First-principles data

DFT-PBEsol predicts that chalcopyrite copper gallium disulfide has a volume of the unit cell of 292.7 Å³ and a number of atoms in the cell of 16. vdW-DF-C09 predicts that rock-salt SrS (Fm-3m) has a unit cell volume of 213.6 Å³ and a number of atoms in the cell of 8. PET-OMat-S (machine-learned potential) predicts that hexagonal NaLaCu₁₀ (P6/mmm, No. 191) has a volume of the conventional unit cell (Z = 1) of 182.4 Å³. DFT-PBEsol gives monoclinic Be₂MgZnGe₄N₈ (Pm, No. 6) a unit cell volume of 166.5 Å³ and a number of formula units Z of 1. MACE-MPA-0 (machine-learned potential) predicts that trigonal Al₂PSb (P3m1, No. 156) has a volume of the unit cell of 99.56 Å³, a number of formula units Z of 1 and a volume per atom of 24.89 Å³. PET-OMat-S (machine-learned potential) gives Al7PAs6 (R3m) a cell volume (hexagonal axes, Z = 3) of 972.0 Å³. DFT-r2SCAN gives trigonal KCdP₇ (P321, No. 150) a volume of the conventional unit cell of 495.5 Å³ and a number of formula units Z of 2. r²SCAN+SOC gives rhombohedral CoPt₂Al₄ (R-3m, No. 166) a cell volume V (hexagonal axes) of 305.0 Å³, a number of formula units Z of 3 and a volume per atom of 14.52 Å³. r²SCAN+rVV10 predicts that tetragonal Ca₂AsH (P4/nmm, No. 129) has a unit cell volume of 157.2 Å³ and a number of atoms in the cell of 8. DFT-r2SCAN gives Ca3(BO3)2 (R-3c) a unit cell volume (hexagonal axes, 66 atoms) of 758.3 Å³ and a volume per atom of 11.49 Å³. DFT-r2SCAN gives monoclinic NaCrTiO₄ (P2₁/c, No. 14) a unit-cell volume of 568.4 Å³ and a number of atoms in the cell of 56. DFT (LDA) gives BaCuSF (P4/nmm) a conventional cell volume (Z = 2) of 141.6 Å³. DFT-PBEsol gives monoclinic Mg₂Zn₃SSe₄ (Cm, No. 8) a volume of the conventional unit cell of 462.5 Å³, a number of formula units Z of 2 and a volume per atom of 23.13 Å³. B1WC gives rhombohedral scandium(III) telluride (R-3c, No. 167) a volume of the unit cell (hexagonal axes) of 878.2 Å³, a number of formula units Z of 6 and a volume per atom of 29.27 Å³. DFT-PBEsol predicts that tetragonal Hf₅Ru₃ (P4/mmm, No. 123) has a cell volume of 140.6 Å³, a number of formula units Z of 1 and a volume per atom of 17.58 Å³. DFT-r2SCAN predicts that trigonal InAlSb₂ (P3m1, No. 156) has a volume of the unit cell of 129.0 Å³, a number of formula units Z of 1 and a volume per atom of 32.26 Å³.